First-principles data

Within PET-OMat-S (machine-learned potential), monoclinic PdNi3Ge4 (Pm, no. 6) is found to have a conventional cell volume of 115.3 Å³ and a number of formula units Z of 1.